Simulation summary

When Ni2PdSe4 (P-1) is calculated with r²SCAN, the convex hull distance ΔE_hull is 39 meV atom⁻¹, the cohesive energy per atom is 3.69 eV/atom, the electronic DOS g(EF) is 0.54 per eV per atom, the unrenormalized Sommerfeld coefficient γ0 is 8.96 mJ/(mol K²) and the density ρ is 6.98 g/cm3. We ran r2SCAN+U on ZnMnO2 (I-42d) and found that its 50 K vibrational entropy is 7.6 J/(mol K), its 100 K vibrational entropy is 26.0 J/(mol K), its 200 K vibrational entropy is 61.6 J/(mol K), its 298 K vibrational entropy is 91.2 J/(mol K), its 600 K vibrational entropy is 153.2 J/(mol K) and its 1000 K vibrational entropy is 202.4 J/(mol K).